| Formula | Space group | Case | Method | Remark | Result |
|---|---|---|---|---|---|
| hexagonal perovskite Ru2ZnBa3O9 | - | (10-10) surface plane, terminated by half a plane of Ba2Zn2 over O | DFT-r2SCAN | - | filled surface states above valence top 0.48 eV; tensile surface stress averaged over directions 0.1 N/m |
| IrRb2Cl4F2 | C2/m | - | r²SCAN+rVV10 | - | site moments (Ir) 0.48 μB; site moments (F) 0.07 μB |
| CuAgRbF6 | C2 | - | DFT-r2SCAN | - | net moment 0.00 μB/atom |
| Ga4PtPd3Ca2 | P-4m2 | - | DFT-r2SCAN | - | resistivity times mean free path along worst axis 22.1 ×10⁻¹⁶ Ω m² |
| TiCaSi2O7 | C2 | - | DFT-r2SCAN | - | bulk modulus 159 GPa |
| Tl3KRb4Cl8 | R-3m | - | r²SCAN+rVV10 | - | mean Bader basin volume (Rb) 28.4 Å³; mean Bader basin volume (K) 21.9 Å³; mean Bader basin volume (Tl) 33.1 Å³; mean Bader basin volume (Cl) 37.0 Å³ |
| La6Ge2VS14 | P3 | - | DFT-HSE06 | - | calculated least direct gap 2.23 eV |
| Ga3CoMn2 | P4/mmm | - | DFT-r2SCAN | - | density 7.88 g/cm³; energy above competing phases 31 meV/atom; cohesive energy 3.49 eV/atom; states at Fermi level 0.35 per eV per atom |
| Cr3V2 | I4/mmm | +1% biaxial strain in the (110) plane, other dimensions held | DFT-r2SCAN | without LO-TO splitting | top optical phonon 335 cm-1 |
| Ti6O | P-31c | (11-21) surface plane | DFT-r2SCAN | - | surface energy 2.26 J/m2 |
| TlSbTe2 | R-3m | (0001) surface, ending in half a plane of Tl over Te, from the bulk band edges | r²SCAN+rVV10 | - | surface ionization energy 3.69 eV |
| Ni2LaO4 | C2/c | - | DFT-r2SCAN | - | lattice constant a 8.191 Å; lattice constant b 9.688 Å; lattice constant c 5.794 Å |
| Mg5Pt6Ag | Immm | - | DFT-r2SCAN | - | permittivity at 633 nm (ε1) -6.7; permittivity at 633 nm (ε2) 18 |
| NiTiGe | Pnma | - | DFT-r2SCAN | - | mean phonon frequency 213 cm-1; Debye temperature of the mean phonon frequency 408 K; widest phonon gap 0 cm-1; zero point energy 39.6 meV/atom; isochoric specific heat at 298 K 0.380 J/(g K) |
| Ir2Mg4GeSi | P-6m2 | (11-20) surface plane, 8.4 Å film | DFT-r2SCAN | - | calculated band gap 0.00 eV |
| Lu2InGaN4 | Amm2 | - | DFT-PBEsol | - | energy of formation -0.88 eV/atom |